Formula & Method & Result \\
\hline
P3121 IrGe4(0001) on P21/m V2O5(001) & r2SCAN+rVV10 & shortest distance across 1.84 Å; interface dipole -2.68 eV \\
Pmn21 Cu2HgSiSe4(010) on Fd-3m Si(111) & r2SCAN+rVV10 & shortest distance across 2.26 Å \\
P6/mmm MgB2(10-11) on Fd-3m Si(110) & r2SCAN+rVV10 & shortest distance across 2.03 Å; interface dipole -1.22 eV \\
Cr(100)/Gd2O3(110) interface & r2SCAN+rVV10 & shortest distance across 1.97 Å; interface dipole 2.53 eV \\
PdAs2(110)/MgGeO3(010) interface & r2SCAN+rVV10 & shortest distance across 2.03 Å; interface dipole 0.68 eV \\
PtSi(101)/MgWO4(010) interface & r2SCAN+rVV10 & shortest distance across 1.79 Å; interface dipole 1.30 eV \\
HfB2(10-11)/KHgF3(110) interface & r2SCAN+rVV10 & shortest distance across 1.98 Å; interface dipole -0.18 eV \\
Cr2AlC(0001)/t-HfO2(101) interface & r2SCAN+rVV10 & shortest distance across 2.02 Å; interface dipole 0.385 eV \\
Zr5Ge3(10-10)/SrTiO3(110) interface & r2SCAN+rVV10 & shortest distance across 2.10 Å; interface dipole -0.04 eV \\
Fm-3m Al(100) on P-43m Cu3TaSe4(100) & r2SCAN+rVV10 & shortest distance across 2.53 Å \\
cubic BN(100)/BaSiF6(10-10) interface & r2SCAN+rVV10 & shortest distance across 2.66 Å \\
Tl(10-11)/monoclinic HfO2(11-1) interface & r2SCAN+rVV10 & shortest distance across 2.49 Å; interface dipole -0.22 eV \\